{"formula": "Ba2LuGaAu2Te6", "sg": "C2/m", "xc": "PBEsol", "remark": "without LO-TO splitting", "highest zone-center phonon [cm⁻¹]": 160}
{"formula": "Cd4Al6O12S", "sg": "I-43m", "xc": "r2SCAN", "remark": "without LO-TO splitting", "highest zone-center phonon [cm⁻¹]": 865}
{"formula": "BiAlO3", "sg": "Pcca", "xc": "r2SCAN", "remark": "without LO-TO splitting", "highest zone-center phonon [cm⁻¹]": 823}
{"formula": "C26H16", "sg": "P-1, No. 2", "case": "external pressure of 1.5 GPa", "xc": "rVV10", "remark": "doubtful: the cell isn't fully relaxed; without LO-TO splitting", "highest zone-center phonon [cm⁻¹]": 3127}
{"formula": "Cd2STe", "sg": "R-3m, No. 166", "case": "external pressure of 2 GPa", "xc": "LDA", "remark": "without LO-TO splitting", "highest zone-center phonon [cm⁻¹]": 205}
{"formula": "MgPtF6", "sg": "P-31c, No. 163", "xc": "PBEsol", "remark": "without LO-TO splitting", "highest zone-center phonon [cm⁻¹]": 642}
{"formula": "Ga5P4Sb", "sg": "R3m, No. 160", "case": "external pressure of 3 GPa", "xc": "PBEsol", "remark": "without LO-TO splitting", "highest zone-center phonon [cm⁻¹]": 383}
{"formula": "Zr3ScAu4", "sg": "I4mm", "xc": "MACE-MPA-0 (machine-learned potential)", "remark": "without LO-TO splitting", "highest zone-center phonon [cm⁻¹]": 201}
{"formula": "BaCr2S4", "sg": "Pmmn", "xc": "r2SCAN", "remark": "without LO-TO splitting", "highest zone-center phonon [cm⁻¹]": 369}
{"formula": "W5RuNi2", "sg": "P-4m2, No. 115", "xc": "PET-OMat-S (machine-learned potential)", "remark": "without LO-TO splitting", "highest zone-center phonon [cm⁻¹]": 274}
{"formula": "ScIn2N3", "sg": "P-3m1, No. 164", "case": "-0.5% biaxial strain parallel to (0001)", "xc": "r2SCAN", "remark": "without LO-TO splitting", "highest zone-center phonon [cm⁻¹]": 609}
{"formula": "CrSnVO6", "sg": "P42nm, No. 102", "xc": "r2SCAN+U", "remark": "without LO-TO splitting", "highest zone-center phonon [cm⁻¹]": 789}
{"formula": "Cu2OCl2", "sg": "Fddd", "xc": "r2SCAN", "remark": "without LO-TO splitting", "highest zone-center phonon [cm⁻¹]": 561}
{"formula": "LaCu7O12", "sg": "Im-3, No. 204", "xc": "r2SCAN", "remark": "without LO-TO splitting", "highest zone-center phonon [cm⁻¹]": 609}
{"formula": "Cs3CuF6", "sg": "P-1, No. 2", "xc": "SevenNet-l3i5 (machine-learned potential)", "remark": "doubtful; without LO-TO splitting", "highest zone-center phonon [cm⁻¹]": 459}
{"formula": "Li2ClBr", "sg": "R-3m, No. 166", "xc": "PBEsol", "remark": "without LO-TO splitting", "highest zone-center phonon [cm⁻¹]": 382}